Fe1 Mo1 Rh14 (space group P4/mmm), substitutional Pd on the Rh site (Pd_Rh) (site 2 of 5), 1 in every 28 substituted by PET-OMat-S (machine-learned potential) → ΔE_sub -0.08 eV
YAgS2 (space group P2/m) by PET-OMAD-S (machine-learned potential) → minimum optical phonon frequency ω_min at the Γ point (imaginary modes negative) 56.31 1/cm
Ga1 Rh5 Ta2 (space group Pbam) by r2SCAN → average imaginary part of the interband relative permittivity (800–2500 nm) 33
carbon (space group Fd-3m) by r2SCAN+D3 → C33 1120 GPa, C44 595 GPa, C66 595 GPa [experiment: C44 576 GPa (cubic, single crystal)]
S3 Sc4 (space group I-43d), (211)-oriented surface by r2SCAN → surface energy per unit area 1.13 J/m²
InZr3N2 (space group P63/mmc), (10-11) surface, ending in Zr (out of InZrN) over N, In (out of InZrN), Zr, Zr, ZrN (out of InZrN) and N by r2SCAN → vacuum work function 3.16 eV
Ag2SnSe3 (space group Cmc21) by r2SCAN+rVV10 → bulk modulus B 49 GPa
MgPtAl3 (space group Pnma) by r2SCAN → absorption cross section per particle volume (C_abs/V) for a small sphere immersed in water, 400 to 700 nm 13 μm²/μm³, absorption cross section per particle volume (C_abs/V) for a small sphere immersed in water, 700 to 1350 nm 3.3 μm²/μm³
H4 Pd1 Rb2 (space group P4_2/mnm) by r2SCAN → √⟨u²⟩ per Cartesian component for Rb at 298 K 0.175 Å, √⟨u²⟩ per Cartesian component for Pd at 298 K 0.149 Å, √⟨u²⟩ per Cartesian component for H at 298 K 0.220 Å
Bi2Te3-type In2Te3 (space group R-3m), holes by HSE06 + SOC → thermopower at 600 K for a doping level of 1e+18 cm⁻³ 10 uV/K, thermopower at 600 K for a doping level of 1e+19 cm⁻³ 10 uV/K, thermopower at 600 K for a doping level of 1e+20 cm⁻³ 10 uV/K, thermopower at 600 K for a doping level of 1e+21 cm⁻³ 6 uV/K
Sc1 Sn1 Ti1 (space group P4/nmm) by r2SCAN+rVV10 → modulus of rigidity (G) 41 GPa, Young's modulus 108 GPa
Ir2 Pd1 Pt2 V1 (space group C2/m), 1:1 superlattice by OFR2 (remark: doubtful: it includes the strain energy of another functional's geometry) → formation energy per atom -0.17 eV atom⁻¹